{"formula": "PtAuAg2 intermetallic", "sg": "No. 160", "xc": "r2SCAN+rVV10", "electronic DOS in a window of about ±0.4 eV centered on the Fermi energy [states/eV per atom]": 0.340}
{"formula": "Mg4Pt3AuAlGa", "sg": "No. 1", "xc": "HSE06 hybrid DFT", "electronic DOS in a window of about ±0.4 eV centered on the Fermi energy [states/eV per atom]": 0.264}
{"formula": "Nb3Te", "sg": "Pm-3n", "xc": "HSE06 hybrid DFT", "electronic DOS in a window of about ±0.4 eV centered on the Fermi energy [states/eV per atom]": 0.406}
{"formula": "Sn7Pb2Si5", "sg": "R3m", "xc": "BEEF-vdW", "electronic DOS in a window of about ±0.4 eV centered on the Fermi energy [states/eV per atom]": 0.174}
{"formula": "VRuCo2", "sg": "P4/mmm", "xc": "r2SCAN meta-GGA", "electronic DOS in a window of about ±0.4 eV centered on the Fermi energy [states/eV per atom]": 0.917, "Γ-point frequency of the computational cell's topmost phonon branch [1/cm]": 306.5}
{"formula": "NiTeO", "sg": "No. 129", "xc": "r2SCAN meta-GGA", "electronic DOS in a window of about ±0.4 eV centered on the Fermi energy [states/eV per atom]": 0.700}
{"formula": "copper nickel zinc telluride Cu2NiZnTe4", "sg": "No. 121", "xc": "r2SCAN+SOC", "electronic DOS in a window of about ±0.4 eV centered on the Fermi energy [states/eV per atom]": 0.685}
{"formula": "CaMg8Pd4", "sg": "C2/m", "case": "Cu substituting for Pd, 1 in 8", "xc": "HSE06 hybrid DFT", "electronic DOS in a window of about ±0.4 eV centered on the Fermi energy [states/eV per atom]": 0.363}
{"formula": "ordered Hf0.5Zr0.5Au", "sg": "No. 99", "case": "O_i^{0}, 32 atoms/cell", "xc": "r2SCAN+rVV10", "electronic DOS in a window of about ±0.4 eV centered on the Fermi energy [states/eV per atom]": 0.454}
{"formula": "L12 Mn3Ge", "case": "Cu_Ge, 1 out of 8", "xc": "r2SCAN meta-GGA", "electronic DOS in a window of about ±0.4 eV centered on the Fermi energy [states/eV per atom]": 0.774, "spin polarisation near the Fermi level [%]": -42.71, "total magnetization of the cell [μB]": 77.93, "maximum atom-resolved spin moment [μB]": 3.363}
{"formula": "platinum boride Pt2B", "sg": "No. 58", "xc": "DFT (PBEsol)", "electronic DOS in a window of about ±0.4 eV centered on the Fermi energy [states/eV per atom]": 0.311, "shear modulus (VRH average) [GPa]": 65.04, "E_VRH [GPa]": 179.8, "Γ-point frequency of the computational cell's topmost phonon branch [1/cm]": 602.9, "isotropic Poisson ratio (VRH)": 0.382, "polycrystalline longitudinal elastic wave velocity vl [km s⁻¹]": 4.446}
{"formula": "Sr4MoVO8", "sg": "Cmmm", "case": "neutral O vacancy (next to 1 V), 28-atom cell", "xc": "DFT (PBEsol)", "remark": "doubtful", "electronic DOS in a window of about ±0.4 eV centered on the Fermi energy [states/eV per atom]": 0.360, "spin polarisation near the Fermi level [%]": 6.58, "total magnetization of the cell [μB]": 1.654, "maximum atom-resolved spin moment [μB]": 1.100}
{"formula": "HfZr3Ta4N4", "sg": "I4mm", "xc": "r2SCAN meta-GGA", "electronic DOS in a window of about ±0.4 eV centered on the Fermi energy [states/eV per atom]": 0.423}
{"formula": "yttrium nickel copper arsenide Y2Ni4CuAs3", "sg": "No. 115", "case": "V_Ni^{0} (site 2 of 3), 30 atoms/cell", "xc": "HISS", "electronic DOS in a window of about ±0.4 eV centered on the Fermi energy [states/eV per atom]": 0.294}
{"formula": "Sc4ZnC2Bi", "sg": "No. 187", "case": "W_Sc (site 2 of 2), 1 out of 16", "xc": "HSE06 hybrid DFT", "electronic DOS in a window of about ±0.4 eV centered on the Fermi energy [states/eV per atom]": 0.412}
{"formula": "Mg2Rh3In intermetallic", "sg": "No. 65", "xc": "r2SCAN meta-GGA", "electronic DOS in a window of about ±0.4 eV centered on the Fermi energy [states/eV per atom]": 0.451}
{"formula": "MnFe8Ni3 intermetallic", "sg": "No. 47", "case": "same cell size and shape as MnFe8Pd3", "xc": "WC", "electronic DOS in a window of about ±0.4 eV centered on the Fermi energy [states/eV per atom]": 1.031, "spin polarisation near the Fermi level [%]": -46.31, "maximum atom-resolved spin moment [μB]": 3.199}
{"formula": "niobium tungsten molybdenum sulfide Nb2WMo2S10", "sg": "No. 8", "xc": "rVV10", "electronic DOS in a window of about ±0.4 eV centered on the Fermi energy [states/eV per atom]": 0.409}
{"formula": "CrPt12Zn3 intermetallic", "sg": "No. 123", "xc": "DFT (PBEsol)", "electronic DOS in a window of about ±0.4 eV centered on the Fermi energy [states/eV per atom]": 0.812, "spin polarisation near the Fermi level [%]": 16.38, "shear modulus (VRH average) [GPa]": 94.69, "E_VRH [GPa]": 252.3, "C11 [GPa]": 340.8, "C12 [GPa]": 205.3}
{"formula": "HfZr3Sb2As2", "sg": "No. 156", "case": "Bi_As (next to 6 Zr), 1 out of 8", "xc": "r2SCAN+SOC", "electronic DOS in a window of about ±0.4 eV centered on the Fermi energy [states/eV per atom]": 0.335}
{"formula": "Fe3GeTe2", "sg": "No. 194", "xc": "r2SCAN+rVV10", "electronic DOS in a window of about ±0.4 eV centered on the Fermi energy [states/eV per atom]": 0.495, "spin polarisation near the Fermi level [%]": -1.24, "shear modulus (VRH average) [GPa]": 23.23, "E_VRH [GPa]": 60.16, "C11 [GPa]": 145.9, "C12 [GPa]": 83.03}
{"formula": "Fe7Ir3PdNi3", "sg": "P4mm", "xc": "DFT (PBEsol)", "electronic DOS in a window of about ±0.4 eV centered on the Fermi energy [states/eV per atom]": 1.038, "spin polarisation near the Fermi level [%]": -17.45, "maximum atom-resolved spin moment [μB]": 2.804}
{"formula": "delta′-NbN", "sg": "P63/mmc", "case": "Zn substituting for Nb, 1 in 18", "xc": "r2SCAN meta-GGA", "electronic DOS in a window of about ±0.4 eV centered on the Fermi energy [states/eV per atom]": 0.251}
{"formula": "Cu2SiTe4", "sg": "P-42m", "case": "Pd substituting for Cu, 1 in 8", "xc": "DFT (PBEsol)", "electronic DOS in a window of about ±0.4 eV centered on the Fermi energy [states/eV per atom]": 0.614}
{"formula": "tantalum niobium selenide TaNb2Se3", "sg": "No. 155", "xc": "r2SCAN meta-GGA", "electronic DOS in a window of about ±0.4 eV centered on the Fermi energy [states/eV per atom]": 0.654, "shear modulus (VRH average) [GPa]": 84.44, "E_VRH [GPa]": 216.1, "isotropic Poisson ratio (VRH)": 0.280, "polycrystalline longitudinal elastic wave velocity vl [km s⁻¹]": 5.416, "transverse acoustic velocity vT in polycrystalline form [km s⁻¹]": 2.995}
{"formula": "tantalum tungsten silicide TaWSi4", "sg": "No. 12", "case": "B_i^{0}, 36 atoms/cell", "xc": "DFT (PBEsol)", "electronic DOS in a window of about ±0.4 eV centered on the Fermi energy [states/eV per atom]": 0.214}
{"formula": "Sr5Ca2 intermetallic", "sg": "No. 12", "case": "La_Ca, 1 out of 8", "xc": "DFT (PBEsol)", "electronic DOS in a window of about ±0.4 eV centered on the Fermi energy [states/eV per atom]": 1.436}
{"formula": "Pd13Ag3", "sg": "Amm2", "xc": "DFT (PBEsol)", "electronic DOS in a window of about ±0.4 eV centered on the Fermi energy [states/eV per atom]": 1.397}
{"formula": "Pt5Pd3 intermetallic", "sg": "No. 166", "xc": "WC", "electronic DOS in a window of about ±0.4 eV centered on the Fermi energy [states/eV per atom]": 1.612}
{"formula": "YbBi2O4I", "sg": "No. 123", "case": "V_Bi^{0}, 32 atoms/cell", "xc": "PBEsol+D3(BJ)", "electronic DOS in a window of about ±0.4 eV centered on the Fermi energy [states/eV per atom]": 0.880}
{"formula": "Pd3Al", "sg": "I4/mcm", "xc": "HSE06 hybrid DFT", "electronic DOS in a window of about ±0.4 eV centered on the Fermi energy [states/eV per atom]": 0.335, "shear modulus (VRH average) [GPa]": 55.03, "E_VRH [GPa]": 148.8, "C11 [GPa]": 264.9, "C12 [GPa]": 100.7, "C13 [GPa]": 131.2}
{"formula": "Y2NiRh intermetallic", "sg": "No. 59", "case": "superlattice with 2/2 periodicity", "xc": "r2SCAN+rVV10", "electronic DOS in a window of about ±0.4 eV centered on the Fermi energy [states/eV per atom]": 0.460}